Task: estimate the r²SCAN with spin–orbit coupling result for VBSe3 (R-3).
Answer: net spin magnetization 0.14 T

Task: estimate the r²SCAN with spin–orbit coupling result for V5CrRu2 (I4/mmm).
Answer: net spin magnetization 0.07 T

Q: What does r²SCAN with spin–orbit coupling give for Ag₂ZrF₇ (C2/c)?
A: The net spin magnetization is 0.10 T.

Task: estimate the r²SCAN with spin–orbit coupling result for YFe₃Co₂ (P6/mmm).
Answer: net spin magnetization 1.45 T

Q: What does r²SCAN with spin–orbit coupling give for FeCo3 (Pnma)?
A: The net spin magnetization is 2.14 T.

Task: estimate the r²SCAN with spin–orbit coupling result for V4CrCo (P4/mmm).
Answer: net spin magnetization 0.11 T

Q: What does r²SCAN with spin–orbit coupling give for ScFe₄Ga₈ (I4/mmm)?
A: The net spin magnetization is 0.51 T.

Q: What does r²SCAN with spin–orbit coupling give for ScVPd14 (P4/mmm)?
A: The net spin magnetization is 0.05 T.

Q: What does r²SCAN with spin–orbit coupling give for V₂Fe₂Co (Cmc2₁)?
A: The net spin magnetization is 0.59 T.

Task: estimate the r²SCAN with spin–orbit coupling result for V₅RhIr₄ (P4/mmm).
Answer: net spin magnetization 0.24 T

Task: estimate the r²SCAN with spin–orbit coupling result for La2Ni16Cu (R3m).
Answer: net spin magnetization 0.37 T

Task: estimate the r²SCAN with spin–orbit coupling result for HfFe₄Al₈ (I4/mmm).
Answer: net spin magnetization 0.40 T

Q: What does r²SCAN with spin–orbit coupling give for TiAu₃Zn (C2/m)?
A: The net spin magnetization is 0.19 T.

Task: estimate the r²SCAN with spin–orbit coupling result for FePt5Ag2 (I4/mmm).
Answer: net spin magnetization 0.47 T

Task: estimate the r²SCAN with spin–orbit coupling result for HfFe₃B₂ (P6/mmm).
Answer: net spin magnetization 0.79 T

Task: estimate the r²SCAN with spin–orbit coupling result for tavorite LVPF.
Answer: net spin magnetization 0.27 T

Task: estimate the r²SCAN with spin–orbit coupling result for GdYF6 (P-6).
Answer: net spin magnetization 0.74 T

Q: What does r²SCAN with spin–orbit coupling give for Co₅NiPt₆ (Immm)?
A: The net spin magnetization is 1.00 T.

Task: estimate the r²SCAN with spin–orbit coupling result for KPbMoF₆ (P-31c).
Answer: net spin magnetization 0.21 T